Calculated properties

| compound | space group | functional | result |
|---|---|---|---|
| ScZnGa intermetallic | #62 | r2SCAN meta-GGA | density ρ 5.76 g/cm³; formation energy with respect to competing phases 37 meV per atom; cohesive energy of the solid 3.36 eV atom⁻¹; N(E_F) 0.41 per eV per atom |
| IrAu4Zn5 intermetallic | #123 | r2SCAN meta-GGA | density ρ 14.30 g/cm³; formation energy with respect to competing phases 3 meV per atom; cohesive energy of the solid 3.04 eV atom⁻¹; N(E_F) 0.24 per eV per atom |
| SnWO4 | Cc | r2SCAN meta-GGA | density ρ 7.36 g/cm³; formation energy with respect to competing phases 5 meV per atom; cohesive energy of the solid 5.78 eV atom⁻¹ |
| sodium vanadium oxide NaV2O4 | #12 | r2SCAN meta-GGA | density ρ 3.85 g/cm³; formation energy with respect to competing phases 45 meV per atom; cohesive energy of the solid 5.63 eV atom⁻¹; N(E_F) 0.18 per eV per atom |